rhombohedral Cr1 F6 In3 [R-3, #148] by r²SCAN+U -> mean Bader effective charge QB of In 0.89 e, mean Bader effective charge QB of Cr 2.04 e, mean Bader effective charge QB of F -0.79 e
tetragonal At4 Cu1 Li3 [I-42m, #121] by r²SCAN+rVV10 -> mean Bader effective charge QB of Li 0.88 e, mean Bader effective charge QB of Cu 0.30 e, mean Bader effective charge QB of At -0.74 e